{"compound": "orthorhombic Sr2Pb2CuFeO6", "space_group": "Pnc2", "method": "r²SCAN+U", "net moment [μB per formula unit]": 0.00}
{"compound": "tetragonal SrMnCdP", "space_group": "P4/nmm", "method": "r2SCAN", "remark": "another spin order may be lower", "net moment [μB per formula unit]": 4.12}
{"compound": "cubic Mg2Ge", "method": "r2SCAN", "net moment [μB per formula unit]": 0.00}
{"compound": "monoclinic YZrGe2", "space_group": "P2_1/m", "method": "r²SCAN+rVV10", "net moment [μB per formula unit]": 0.00}
{"compound": "L12 Mn3Ge", "method": "r²SCAN+SOC", "remark": "other calculations of this phase find no net moment", "net moment [μB per formula unit]": 9.40}
{"compound": "trigonal Cd2AuGaO4", "space_group": "P-3m1", "method": "r2SCAN", "net moment [μB per formula unit]": 0.17}
{"compound": "Sr2CuWO6", "space_group": "Fm-3m", "method": "PBE", "remark": "another spin order may be lower", "net moment [μB per formula unit]": 1.00}
{"compound": "orthorhombic Sr3Fe2CuO8", "space_group": "Pmmm", "method": "r²SCAN-L", "remark": "other calculations of this phase find no net moment", "net moment [μB per formula unit]": 7.46}
{"compound": "monoclinic InAsTe3", "space_group": "C2/m", "method": "r2SCAN", "net moment [μB per formula unit]": 0.00}
{"compound": "PtHg", "space_group": "P63/mmc", "method": "r2SCAN", "net moment [μB per formula unit]": 0.00}
{"compound": "orthorhombic Li5ReN4", "space_group": "Pmmn", "method": "r²SCANh", "net moment [μB per formula unit]": 0.00}
{"compound": "Mn4Fe5Si3", "space_group": "Imm2", "method": "HISS", "remark": "another spin order may be lower", "net moment [μB per formula unit]": 30.01}
{"compound": "monoclinic K3Y2NpTe6", "space_group": "C2/m", "method": "r²SCAN+rVV10", "net moment [μB per formula unit]": 4.00}
{"compound": "Sr2TiFeO6", "space_group": "Fm-3m", "method": "WC", "remark": "doubtful; other calculations of this phase find no net moment", "net moment [μB per formula unit]": 2.00}
{"compound": "tetragonal SrCaCu2O4", "space_group": "I-42m", "method": "PBE", "net moment [μB per formula unit]": 0.00}
{"compound": "hexagonal GdRu3B2", "space_group": "P6/mmm", "method": "r2SCAN", "net moment [μB per formula unit]": 6.47}
{"compound": "Fe4CoBi4", "space_group": "I4/m", "method": "SOGGA", "remark": "another spin order may be lower", "net moment [μB per formula unit]": 11.49}
{"compound": "cubic CeIn3", "space_group": "Pm-3m", "method": "AM05", "remark": "in its own antiferromagnetic order", "net moment [μB per formula unit]": 0.00}
{"compound": "FeRh2Cd", "space_group": "P4/mmm", "method": "r2SCAN", "net moment [μB per formula unit]": 4.61}
{"compound": "hexagonal SrAu5", "space_group": "P6/mmm", "method": "r2SCAN", "net moment [μB per formula unit]": 0.00}
{"compound": "AlCl3", "space_group": "Fddd", "method": "r2SCAN", "net moment [μB per formula unit]": 0.00}
{"compound": "rhombohedral CaHf4CN4", "space_group": "R-3m", "method": "PBEsol", "net moment [μB per formula unit]": 0.00}
{"compound": "trigonal NbVS3Te", "space_group": "P3m1", "method": "AM05+SOC", "remark": "another spin order may be lower", "net moment [μB per formula unit]": 0.80}
{"compound": "orthorhombic CaMgV4O10", "space_group": "Amm2", "method": "Hartree-Fock", "remark": "another spin order may be lower", "net moment [μB per formula unit]": 4.0}
{"compound": "orthorhombic FeCoPtNi", "space_group": "Pmmm", "method": "PBE", "net moment [μB per formula unit]": 5.63}
{"compound": "cubic MnS", "space_group": "Fm-3m", "method": "HSE06", "remark": "other calculations of this phase find no net moment", "net moment [μB per formula unit]": 4.71}
{"compound": "tetragonal Rh2CoSb", "space_group": "I4/mmm", "method": "HSE06", "net moment [μB per formula unit]": 2.54}
{"compound": "tetragonal Ag5Al3F14", "space_group": "P4/mnc", "method": "r²SCAN+D4", "net moment [μB per formula unit]": 0.00}
{"compound": "orthorhombic CsZnPO4", "space_group": "Pnma", "method": "r²SCAN+rVV10", "net moment [μB per formula unit]": 0.00}
{"compound": "monoclinic Ba2MgAlN3", "space_group": "C2/c", "method": "r2SCAN", "net moment [μB per formula unit]": 0.00}
{"compound": "Ba5ZrV4O15", "space_group": "P1", "method": "PBE+U", "remark": "another spin order may be lower", "net moment [μB per formula unit]": 4.0}
{"compound": "tetragonal La2CoO4", "space_group": "I4/mmm", "method": "PBE", "remark": "other calculations of this phase find no net moment", "net moment [μB per formula unit]": 2.21}